Calculated properties

orthorhombic IrFe2Sc6 (#71) by DFT (r2SCAN) -> magnetic moment 0.00 μB per atom
monoclinic VMo2Te6 (#12) by hybrid DFT (HSE06) -> magnetic moment 0.22 μB per atom
rhombohedral Pu6UO12 (#148) by DFT (r2SCAN) -> magnetic moment 1.58 μB per atom
tetragonal Ga3Ir4FeLa2 (#115) by optB86b-vdW (remark: not the ground state) -> magnetic moment 0.33 μB per atom
cubic InRu6Y12 (#204) by DFT (r2SCAN) -> magnetic moment 0.10 μB per atom
Au5Sn2 (C2/m) by DFT (r2SCAN) -> magnetic moment 0.00 μB per atom
AgGaS2 (R-3m) by DFT (r2SCAN) -> magnetic moment 0.00 μB per atom
orthorhombic Pt4Y3Ba (#59) by DFT (r2SCAN) -> magnetic moment 0.00 μB per atom
La2Mn2Si2C (C2/m) by DFT (r2SCAN) -> magnetic moment 0.00 μB per atom
half-Heusler titanium cobalt antimonide (#216) by DFT (r2SCAN) -> magnetic moment 0.00 μB per atom
Fe3IrCd (P4/mmm) by DFT (r2SCAN) -> magnetic moment 1.83 μB per atom
tetragonal dimolybdenum nitride (#141) by rev-vdW-DF2 -> magnetic moment 0.00 μB per atom